First-principles data

1. Ti2AgB2 in Cmmm: r2SCAN+SOC volume of the unit cell (Z = 2) 118.8 Å³